Calculated properties

CuAuSn [F-43m], neutral tin on the gold site, 24-atom simulation cell, with respect to the elemental phases | DFT (r2SCAN) (remark: doubtful) | ΔE<sub>f</sub>: 0.18 eV
Ga<sub>5</sub>As<sub>3</sub>Te<sub>3</sub> [Pmm2], neutral vacant gallium site (next to 3 As and 1 Te), 66-atom simulation cell, with respect to the elemental phases | DFT (LDA) (remark: doubtful: it includes the strain energy of another functional's geometry) | ΔE<sub>f</sub>: 2.07 eV
Zr<sub>2</sub>Ni<sub>2</sub>In [P4/mbm], neutral vacant zirconium site, Zr-rich | DFT (r2SCAN) | ΔE<sub>f</sub>: 3.75 eV
BaMo<sub>6</sub>Te<sub>8</sub> [R-3], neutral molybdenum on the tellurium site (3-fold site), 30-atom simulation cell, with respect to the elemental phases | PET-OMAD-S (machine-learned potential) | ΔE<sub>f</sub>: 4.39 eV
CaMn<sub>2</sub>Bi<sub>2</sub> [P-3m1], neutral vacant bismuth site, 30-atom simulation cell, with respect to the elemental phases | rMS-RPBEl (remark: doubtful: it includes the strain energy of another functional's geometry) | ΔE<sub>f</sub>: 2.59 eV
B11C12N9 [P-6m2], neutral N vacancy, N-rich | DFT (r2SCAN) | ΔE<sub>f</sub>: 6.36 eV
beta-SrHfS<sub>3</sub>, neutral vacant sulfur site, 8d site (0.2, 0.55, 0.69), S-rich conditions | DFT (r2SCAN) | ΔE<sub>f</sub>: 4.10 eV
HfTeSe<sub>4</sub> [C2/m], neutral vacant tellurium site, 36-atom simulation cell, with respect to the elemental phases | r²SCAN+rVV10+SOC (remark: doubtful: it includes the strain energy of another functional's geometry) | ΔE<sub>f</sub>: 1.39 eV